DFT results

Formula & Space group & Case & Theory & Remark & Zero-phonon energy for hole capture at a centre of charge +1 [eV] & Relaxation energy for hole capture in charge state +1 [eV] & Average phonon energy for hole capture in charge state +1 [meV] & Huang–Rhys factor S (lower bound, hole capture, q = +1) & Classical NMP hole-capture barrier (initial charge state +1) [eV] & PL peak position for radiative hole capture by the +1 charge state [eV] \\
\hline
MoO3-II & P21/m & O vacancy, site 2e at 0.6 0.25 0.18 & DD-RSH-CAM & further charges may be stable & 2.74 & 0.74 & 98 & 7.6 & 1.34 & 2.00 \\